First-principles data

According to PBEsol, MoNiGa (Imma) has a volume of the unit cell (Z = 4) of 153.6 Å³.